DFT results

| Compound | Space group | Method | Remark | Result |
|---|---|---|---|---|
| Pb3CdSe2Te2 | R3m, No. 160 | PET-MAD-S 1.6 (machine-learned potential) | - | conventional cell volume (hexagonal axes, 24 atoms) 732.4 Å³ |
| EuGa4 | I4/mmm, No. 139 | PBEsol | - | cell volume V (Z = 2) 195.8 Å³ |
| Na3Sn2ClF6 | R-3c, No. 167 | PBEsol | - | cell volume (hexagonal axes) 1221 Å³; number of atoms in the cell 72; volume per atom 16.96 Å³ |
| ZrNbAl2 | Pnma | r²SCAN | - | volume of the unit cell (Z = 4) 294.4 Å³; volume per atom 18.40 Å³ |
| MnRuPtAl | F-43m, No. 216 | PET-OMat-S (machine-learned potential) | - | volume of the conventional unit cell (16 atoms) 224.1 Å³ |
| strontium pyrotantalate | Cmc21, No. 36 | r²SCAN | - | volume of the conventional unit cell 616.0 Å³; number of atoms in the cell 44; volume per atom 14.00 Å³ |
| PbSi3 | P-4m2, No. 115 | r²SCAN | - | cell volume (4 atoms) 97.40 Å³ |
| K2H2C(CO3) | Cmcm, No. 63 | r2SCAN+rVV10 | - | unit cell volume 1501 Å³; number of atoms in the cell 108; volume per atom 13.90 Å³ |
| MgPdHg2Bi2 | F222 | PBE | - | unit-cell volume 586.3 Å³; number of formula units Z 4; volume per atom 24.43 Å³ |
| body-centered cubic sodium | - | PBEsol | doubtful | volume of the conventional unit cell 72.83 Å³; number of atoms in the cell 2 |
| GaAl2BP4 | Pmm2, No. 25 | LDA | - | unit cell volume (Z = 1) 140.5 Å³ |
| silicon carbide | Cmmm, No. 65 | GFN1-xTB (tight binding) | - | cell volume V (8 atoms) 122.6 Å³; volume per atom 15.32 Å³ |